AlB3N3P (P3m1)
functional: GFN1-xTB (tight binding)
remark: doubtful: it relaxed to a cell whose proportions differ from the given one's by over 8%
cell volume (8 atoms): 88.56 Å³

SrLiBiTe₃ (P2₁/m)
functional: HSE06
cell volume V: 394.4 Å³
number of atoms in the cell: 12

NiPd₃O₈ (P3̄m1)
functional: r2SCAN
unit-cell volume: 137.3 Å³
number of formula units Z: 1

ordered Ga₀.₄Sc₀.₆N (R3m)
functional: optPBE-vdW
conventional cell volume (hexagonal axes, 30 atoms): 408.4 Å³

AsNS₂Cl₆ (Immm)
functional: rev-vdW-DF2
volume of the conventional unit cell (20 atoms): 476.0 Å³

Ti₂SnO₆ (C222)
functional: SevenNet-0 (machine-learned potential)
unit-cell volume (18 atoms): 386.0 Å³

La₂Ni₂SnSiN₂ (P4mm)
functional: r²SCAN-L
unit cell volume: 133.8 Å³
number of atoms in the cell: 8
volume per atom: 16.72 Å³

Ta₃Nb₃P₄N₂ (C2)
functional: PET-OMAD-S (machine-learned potential)
conventional cell volume: 335.6 Å³
number of formula units Z: 2

antiperovskite Sc₃CSn
functional: PBEsol
unit cell volume: 90.16 Å³
number of formula units Z: 1
volume per atom: 18.03 Å³

Li₃CuAt₄ (I4̄2m)
functional: r²SCAN+rVV10
volume of the conventional unit cell (16 atoms): 540.2 Å³

IrNi₃Si₂ (P3̄m1)
functional: SevenNet-0 (machine-learned potential)
unit cell volume (Z = 1): 70.27 Å³

In₄B₂P₃As₃ (P3m1)
functional: SCAN
unit-cell volume: 263.8 Å³
number of atoms in the cell: 12

ZrTiTaN3 (P3m1)
functional: PBEsol
volume of the unit cell: 63.01 Å³
number of formula units Z: 1
volume per atom: 10.50 Å³

delta-AuSn
functional: r2SCAN
cell volume V (Z = 2): 91.98 Å³

Ca₂NpS₄ (Pbam)
functional: r2SCAN
unit-cell volume: 341.6 Å³
number of atoms in the cell: 14
volume per atom: 24.40 Å³

Mg₅In₄Ga₄Se₁₇ (I4̄)
functional: r²SCAN+rVV10
cell volume V: 1589 Å³
number of formula units Z: 2

chalcopyrite BeSnAs₂ (I4̄2d)
functional: r2SCAN
unit cell volume (16 atoms): 355.8 Å³

BaAu₂Si₂ (I4/mmm)
functional: r²SCAN+SOC
cell volume (Z = 2): 211.5 Å³

SrZn₄S₅ (P2₁3)
functional: r²SCAN+rVV10
conventional cell volume: 830.8 Å³
number of atoms in the cell: 40

Al₂V₃Mo₂ (R3̄m)
functional: MACE-MPA-0 (machine-learned potential)
unit cell volume (hexagonal axes, 21 atoms): 304.9 Å³
volume per atom: 14.52 Å³

Cs₄BiSbCl₁₂ (R3m)
functional: r²SCAN+rVV10
conventional cell volume (hexagonal axes): 1706 Å³
number of formula units Z: 3

niobium arsenide (I4₁md)
functional: PBEsol
cell volume: 137.1 Å³
number of formula units Z: 4

ordered Si₂.₅Ge₀.₅C₂ (Cm)
functional: PET-OMAD-S (machine-learned potential)
unit cell volume (20 atoms): 247.7 Å³

half-Heusler ScNiSb (F4̄3m)
functional: r2SCAN
volume of the unit cell: 224.4 Å³
number of formula units Z: 4
volume per atom: 18.70 Å³